According to vdW-DF2, Cr3MnGa2 [#99] has a unit cell volume (Z = 1) of 78.49 Å³. According to DFT-PBE, ZrTiNb2Si4 [#25] has a unit cell volume of 129.5 Å³, a number of atoms in the cell of 8 and a volume per atom of 16.19 Å³. At the rVV10 level, AsOF [#9] shows a unit cell volume of 196.2 Å³, a number of formula units Z of 4 and a volume per atom of 16.35 Å³. At the DFT (LDA) level, Sc2Ge2S5 [#164] shows a unit cell volume of 174.3 Å³, a number of formula units Z of 1 and a volume per atom of 19.37 Å³. At the PET-OMAD-S+D3(BJ) (machine-learned potential) level, 21R-SiC [R3m] shows a unit cell volume (hexagonal axes, Z = 21) of 427.0 Å³ and a volume per atom of 10.17 Å³. At the DFT-r2SCAN level, Bi2O2Se [I4/mmm] shows a unit cell volume of 186.5 Å³ and a number of atoms in the cell of 10. According to DFT-r2SCAN, YScO3 [#161] has a unit cell volume (hexagonal axes) of 385.0 Å³, a number of formula units Z of 6 and a volume per atom of 12.83 Å³. According to DFT-HSE06, MoTaW4 [#65] has a unit cell volume of 192.6 Å³ and a number of atoms in the cell of 12. At the DFT (LDA) level, NbGe7C8 [#156] shows a unit cell volume (16 atoms) of 191.5 Å³. According to r2SCAN+U, BaV2F8 [#12] has a unit cell volume (Z = 2) of 296.8 Å³ and a volume per atom of 13.49 Å³. At the DFT (LDA) level, LaLuO2Te [#107] shows a unit cell volume of 190.8 Å³ and a number of atoms in the cell of 10. According to DFT-HSE06, PbHfO3 [#140] has a unit cell volume (Z = 4) of 275.2 Å³ and a volume per atom of 13.76 Å³. At the DFT (LDA) level, ScGe2GaSeS4 [#8] shows a unit cell volume (Z = 2) of 353.9 Å³ and a volume per atom of 19.66 Å³. According to HSE12s, Ge3Si3C2 [#25] has a unit cell volume of 125.5 Å³ and a number of formula units Z of 1. At the DFT-PBEsol level, InGa2Al2P5 [#44] shows a unit cell volume of 423.8 Å³ and a number of formula units Z of 2. According to DFT-r2SCAN, HfTiN [#65] has a unit cell volume of 165.7 Å³ and a number of atoms in the cell of 12.